First-principles data

Ru₄Sc₃Ti in R-3m
functional: r2SCAN
Ti-site Vzz: -0.17 ×10²¹ V/m²
Ti quadrupolar asymmetry parameter ηQ: 0.00
magnitude of the Ti quadrupole coupling constant: 1.01 MHz
highest zero-field quadrupole resonance frequency of the Ti nuclei: 0.217 MHz

InPd₁₄Ti in P4/mmm
functional: r2SCAN
Ti-site Vzz: -1.41 ×10²¹ V/m²
Ti quadrupolar asymmetry parameter ηQ: 0.00
magnitude of the Ti quadrupole coupling constant: 8.40 MHz
highest zero-field quadrupole resonance frequency of the Ti nuclei: 1.80 MHz
In-site Vzz: -0.54 ×10²¹ V/m²
In quadrupolar asymmetry parameter ηQ: 0.00

Al₃N₃Ta₂Ti₄ in C2/c
functional: r2SCAN
Ta-site Vzz: 8.41 ×10²¹ V/m²
Ta quadrupolar asymmetry parameter ηQ: 0.01
magnitude of the Ta quadrupole coupling constant: 645 MHz
highest zero-field quadrupole resonance frequency of the Ta nuclei: 138 MHz

CoMoO₆Po in P2₁2₁2
functional: r2SCAN+U+rVV10
Co-site Vzz: -6.25 ×10²¹ V/m²
Co quadrupolar asymmetry parameter ηQ: 0.47
magnitude of the Co quadrupole coupling constant: 63.5 MHz
highest zero-field quadrupole resonance frequency of the Co nuclei: 13.3 MHz
Mo-site Vzz: -11.3 ×10²¹ V/m²
Mo quadrupolar asymmetry parameter ηQ: 0.19

InTa₄Te₈ in F-43m
functional: r2SCAN+rVV10
In-site Vzz: 0.00 ×10²¹ V/m²
Ta-site Vzz: 0.97 ×10²¹ V/m²
Ta quadrupolar asymmetry parameter ηQ: 0.00
magnitude of the Ta quadrupole coupling constant: 74.0 MHz
highest zero-field quadrupole resonance frequency of the Ta nuclei: 15.9 MHz

AlCo₃Zr₂ in P6₃/mmc
functional: r2SCAN
Zr-site Vzz: 4.73 ×10²¹ V/m²
Zr quadrupolar asymmetry parameter ηQ: 0.51
magnitude of the Zr quadrupole coupling constant: 20.1 MHz
highest zero-field quadrupole resonance frequency of the Zr nuclei: 5.77 MHz
Co-site Vzz: 2.45 ×10²¹ V/m²
Co quadrupolar asymmetry parameter ηQ: 0.78

C8H24Br2N4 in P21/c
functional: r2SCAN+rVV10
Br-site Vzz: -6.33 ×10²¹ V/m²
Br quadrupolar asymmetry parameter ηQ: 0.65
magnitude of the Br quadrupole coupling constant: 47.3 MHz
highest zero-field quadrupole resonance frequency of the Br nuclei: 25.2 MHz

AgAu₂BaGa in I-4m2
functional: r2SCAN
Ba-site Vzz: 4.58 ×10²¹ V/m²
Ba quadrupolar asymmetry parameter ηQ: 0.00
magnitude of the Ba quadrupole coupling constant: 26.2 MHz
highest zero-field quadrupole resonance frequency of the Ba nuclei: 13.1 MHz
Ag-site Vzz: 3.05 ×10²¹ V/m²
Ag quadrupolar asymmetry parameter ηQ: 0.00